{"formula": "Zr2LiS4", "sg": "#227", "case": "start: r²SCAN", "xc": "G0W0 from r2SCAN", "G₀W₀ IMFP for 5 eV electrons [nm]": 0.8}